We ran PET-OMat-S (machine-learned potential) on SrScSb in P4/nmm and found that its cell volume V (Z = 2) is 183.5 Å³ and its volume per atom is 30.59 Å³.
We ran r2SCAN on Hf2GaN in #166 and found that its unit-cell volume (hexagonal axes) is 183.4 Å³ and its number of formula units Z is 3.